Calculations on rock-salt LaS (Fm-3m) with revPBE+D3 yield a cell volume of 194.4 Å³ and a number of atoms in the cell of 8.

Calculations on RuZnB4 (Pmm2, #25) with PET-OMat-S (machine-learned potential) yield a cell volume of 55.42 Å³, a number of formula units Z of 1 and a volume per atom of 9.237 Å³.

Calculations on Cd2WMoN4 (P-6m2) with DFT (PBEsol) yield a cell volume of 90.33 Å³, a number of atoms in the cell of 8 and a volume per atom of 11.29 Å³.

With DFT (PBE), we obtain for Na2ZnGeO4 (C2/m, #12) a cell volume of 172.9 Å³ and a number of formula units Z of 2.

Calculations on zinc-blende BeSe (F-43m, #216) with DFT (LDA) yield a cell volume of 131.8 Å³ and a number of formula units Z of 4.

Calculations on TiCoPtAl (I-4m2) with DFT (PBEsol) yield a cell volume (Z = 2) of 107.1 Å³ and a volume per atom of 13.39 Å³.

With DFT (PBEsol), we obtain for AlB2-type TiB2 a cell volume (3 atoms) of 25.15 Å³.

Calculations on Pb8MnSi6O21 (R-3c, #167) with r2SCAN+U yield a cell volume (hexagonal axes) of 3225 Å³ and a number of atoms in the cell of 216.